First-principles data

crystal	symmetry	system	theory	Sn isomer shift relative to CaSnO₃ or SnO₂ [mm/s]	electric quadrupole splitting at the tin nucleus [mm/s]	Vzz at the Sn nucleus [×10²¹ V/m²]	quadrupole asymmetry parameter for tin
Cs₂F₁₀H₄Sn	P2₁/c, monoclinic	119Sn Mössbauer spectrum	r2SCAN meta-GGA	-0.26	0.43	-5.12	0.21